Simulation summary

formula	symmetry	case	functional	remark	result	measured
trigonal LaMnAsO<sub>6</sub>	#149	-	r2SCAN, quasi-harmonic to first order, at constant pressure, with the electrons' part, if any	-	heat capacity at constant pressure at 300 K (r2SCAN) 162.9 J/(mol K)	-
tetragonal La<sub>4</sub>ZrZn<sub>5</sub>	#123	-	r²SCAN	-	energy above the hull (EAH) 39 meV atom⁻¹; cohesive energy (E<sub>coh</sub>) 3.17 eV per atom; DOS at the Fermi level 0.89 per eV per atom; bare electronic specific heat coefficient γ 21.1 mJ/(mol K²); ρ 6.58 g cm⁻³	-
rhombohedral PbMgSeTe	#160	-	PET-OMAD-S (machine-learned potential)	-	minimum optical phonon frequency ω<sub>min</sub> at the Γ point (imaginary modes negative) 65.22 cm⁻¹; α<sub>V</sub>/3 (300 K) 18.27 10⁻⁶/K; in-plane (⊥ c) coefficient of linear thermal expansion at 300 K 23.82 10⁻⁶/K; linear thermal expansion coefficient parallel to the c axis at 300 K 7.164 10⁻⁶/K; overall Grueneisen parameter (T = 300 K) 1.763; isobaric heat capacity at 300 K 100.04 J/(mol K)	-
cubic LiCo<sub>2</sub>Ge	#225	-	PBEsol+DMFT	-	electronic specific-heat coefficient γ 5.512 mJ/(mol K²)	-
orthorhombic HfNiSi	#62	-	r²SCAN	-	energy above the hull (EAH) 0.0 meV atom⁻¹; cohesive energy (E<sub>coh</sub>) 6.14 eV per atom; DOS at the Fermi level 0.12 per eV per atom; bare electronic specific heat coefficient γ 0.87 mJ/(mol K²); ρ 10.18 g cm⁻³; formation enthalpy with spin-orbit coupling -0.912 eV per atom	-
rhombohedral NiRu<sub>3</sub>Sb<sub>12</sub>	#148	-	r2SCAN+rVV10	-	energy above the hull (EAH) 37 meV atom⁻¹; cohesive energy (E<sub>coh</sub>) 3.84 eV per atom; DOS at the Fermi level 0.64 per eV per atom; bare electronic specific heat coefficient γ 24.2 mJ/(mol K²); ρ 7.68 g cm⁻³; formation enthalpy with spin-orbit coupling -0.178 eV per atom	-
tetragonal MnIr<sub>4</sub>Al<sub>5</sub>	#123	-	PBEsol+DMFT	-	electronic specific-heat coefficient γ 37.26 mJ/(mol K²)	-
orthorhombic AgSCN	Pnnm	-	r²SCAN	-	Cv (T = 50 K) 34.0 J/(mol K); Cv (T = 100 K) 53.2 J/(mol K); Cv (T = 200 K) 70.4 J/(mol K); Cv (T = 298 K) 78.8 J/(mol K); Cv (T = 600 K) 88.8 J/(mol K); Cv (T = 1000 K) 94.0 J/(mol K)	AgSCN (C2/c): heat capacity = 63 J/(mol K) (298 K)
tetragonal B<sub>2</sub>PSb	#122	-	PET-OMAD-S (machine-learned potential)	-	S_298.15 64.68 J/(mol K)	-
tetragonal HfRhIn<sub>5</sub>	#123	-	PBEsol+DMFT	-	electronic specific-heat coefficient γ 6.692 mJ/(mol K²)	-
tetragonal PdAlCrO<sub>6</sub>	#102	-	r²SCAN	-	Cv (T = 50 K) 7.2 J/(mol K); Cv (T = 100 K) 39.6 J/(mol K); Cv (T = 200 K) 109.8 J/(mol K); Cv (T = 298 K) 153.9 J/(mol K); Cv (T = 600 K) 202.5 J/(mol K); Cv (T = 1000 K) 216.0 J/(mol K)	-
trigonal TiVS<sub>2</sub>Se<sub>2</sub>	#164	-	PBEsol+DMFT	-	electronic specific-heat coefficient γ 16.230 mJ/(mol K²)	-
tetragonal K<sub>3</sub>PtH<sub>5</sub>	#127	-	r²SCAN	-	Cv (T = 50 K) 58.5 J/(mol K); Cv (T = 100 K) 90.9 J/(mol K); Cv (T = 200 K) 121.5 J/(mol K); Cv (T = 298 K) 143.1 J/(mol K); Cv (T = 600 K) 180.9 J/(mol K); Cv (T = 1000 K) 202.5 J/(mol K)	-
orthorhombic CsSm<sub>2</sub>Ag<sub>3</sub>Te<sub>5</sub>	#63	-	r2SCAN+rVV10	-	lattice vibrational entropy at 50 K 113 J/(mol K); lattice vibrational entropy at 100 K 255 J/(mol K); lattice vibrational entropy at 200 K 430 J/(mol K); lattice vibrational entropy at 298 K 537 J/(mol K); lattice vibrational entropy at 600 K 727 J/(mol K); lattice vibrational entropy at 1000 K 867 J/(mol K)	-
triclinic InSe<sub>3</sub>	#1	-	r2SCAN+rVV10, harmonic, at constant volume	relaxed again to a b axis 6% shorter than its try's	harmonic vibrational heat capacity at 298 K calculated with r2SCAN 95.6 J/(mol K)	-
a-Se<sub>49</sub>Ge<sub>25</sub>In<sub>20</sub>As<sub>6</sub>	-	-	r2SCAN+rVV10	a learned potential made the glass	vibrational entropy at 300 K 4.98 k_B per atom; zero-point vibrational energy 24.7 meV atom⁻¹	-
KLiTe	P4/nmm	-	r2SCAN+rVV10	-	lattice vibrational entropy at 50 K 17.1 J/(mol K); lattice vibrational entropy at 100 K 44.4 J/(mol K); lattice vibrational entropy at 200 K 85.2 J/(mol K); lattice vibrational entropy at 298 K 112.2 J/(mol K); lattice vibrational entropy at 600 K 162.9 J/(mol K); lattice vibrational entropy at 1000 K 200.7 J/(mol K)	-
WC-type VN	P-6m2	-	r2SCAN with the coupling to phonons	-	Sommerfeld coefficient γ (r2SCAN, SOC-corrected where applicable) 0.45 mJ/(mol K²)	VN (B1, Fm-3m): Sommerfeld coefficient = 8.6 mJ/(mol K²) (low-temperature specific heat)
orthorhombic Pd<sub>14</sub>AuIn	#38	-	r²SCAN	-	energy above the hull (EAH) 34 meV atom⁻¹; cohesive energy (E<sub>coh</sub>) 4.06 eV per atom; DOS at the Fermi level 1.14 per eV per atom; bare electronic specific heat coefficient γ 43.0 mJ/(mol K²); ρ 12.16 g cm⁻³; formation enthalpy with spin-orbit coupling -0.115 eV per atom	-
tetragonal Y<sub>2</sub>PtGa<sub>10</sub>	#139	-	r²SCAN	-	energy above the hull (EAH) 33 meV atom⁻¹; cohesive energy (E<sub>coh</sub>) 3.74 eV per atom; DOS at the Fermi level 0.21 per eV per atom; bare electronic specific heat coefficient γ 6.2 mJ/(mol K²); ρ 7.25 g cm⁻³; formation enthalpy with spin-orbit coupling -0.486 eV per atom	-
ZrTa2Fe3	P4/mmm	(110) surface, 8.6 Å film	PBEsol+DMFT	-	electronic specific-heat coefficient γ 23.370 mJ/(mol K²)	-
AuAl<sub>2</sub>:Ag,In (1 Ag_Au per 7 Au sites, 7 In_Al per 14 Al sites)	-	-	r²SCAN	it fails the test of stability	volume change relative to the constituent elements 4.08 %; enthalpy of formation from the elements -0.3057 eV/atom; energy above competing phases 0.0537 eV/atom	-
tetragonal FeGa<sub>2</sub>Se<sub>4</sub>	#111	-	r²SCAN	-	lattice vibrational entropy at 50 K 32.2 J/(mol K); lattice vibrational entropy at 100 K 90.3 J/(mol K); lattice vibrational entropy at 200 K 184.1 J/(mol K); lattice vibrational entropy at 298 K 248.5 J/(mol K); lattice vibrational entropy at 600 K 366.1 J/(mol K); lattice vibrational entropy at 1000 K 455.0 J/(mol K)	-
Tl-2212 (Ba<sub>2</sub>CaCu<sub>2</sub>Tl<sub>2</sub>O<sub>8</sub>)	-	at 8 GPa	PBEsol+DMFT	-	electronic specific-heat coefficient γ 4.39 mJ/(mol K²)	-
Ti4O5	I4/m	-	PBEsol+DMFT	-	electronic specific-heat coefficient γ 12.276 mJ/(mol K²)	-
monoclinic Zr<sub>2</sub>VN<sub>2</sub>	#12	(110) facet, 12.3 Å film	PBEsol+DMFT	-	electronic specific-heat coefficient γ 8.820 mJ/(mol K²)	-
tetragonal YMg<sub>2</sub>Pt<sub>9</sub>	#123	-	r²SCAN	-	energy above the hull (EAH) 10 meV atom⁻¹; cohesive energy (E<sub>coh</sub>) 5.65 eV per atom; DOS at the Fermi level 0.80 per eV per atom; bare electronic specific heat coefficient γ 22.7 mJ/(mol K²); ρ 16.53 g cm⁻³; formation enthalpy with spin-orbit coupling -0.723 eV per atom	-
amorphous Fe<sub>63</sub>B<sub>14</sub>Co<sub>13</sub>Ta<sub>10</sub> alloy	-	-	r²SCAN	a learned potential made the glass	vibrational entropy at 300 K 3.34 k_B per atom; zero-point vibrational energy 43.0 meV atom⁻¹	-
hexagonal Sr<sub>3</sub>V<sub>2</sub>O<sub>3</sub>S<sub>4</sub>	#173	-	r²SCAN	-	lattice vibrational entropy at 50 K 36 J/(mol K); lattice vibrational entropy at 100 K 112 J/(mol K); lattice vibrational entropy at 200 K 245 J/(mol K); lattice vibrational entropy at 298 K 341 J/(mol K); lattice vibrational entropy at 600 K 533 J/(mol K); lattice vibrational entropy at 1000 K 680 J/(mol K)	-
a-S<sub>62</sub>As<sub>38</sub>	-	-	r2SCAN+rVV10	a learned potential made the glass	vibrational entropy at 300 K 4.10 k_B per atom; zero-point vibrational energy 37.6 meV atom⁻¹	-
monoclinic Y<sub>6</sub>BiAs<sub>5</sub>	#12	-	r2SCAN+rVV10	-	energy above the hull (EAH) 28 meV atom⁻¹; cohesive energy (E<sub>coh</sub>) 5.35 eV per atom; DOS at the Fermi level 0.10 per eV per atom; bare electronic specific heat coefficient γ 2.8 mJ/(mol K²); ρ 6.06 g cm⁻³; formation enthalpy with spin-orbit coupling -1.687 eV per atom	-
orthorhombic CaLaNi<sub>2</sub>In<sub>4</sub>	#38	-	r²SCAN	-	energy above the hull (EAH) 19 meV atom⁻¹; cohesive energy (E<sub>coh</sub>) 3.60 eV per atom; DOS at the Fermi level 0.52 per eV per atom; bare electronic specific heat coefficient γ 9.84 mJ/(mol K²); ρ 7.14 g cm⁻³	-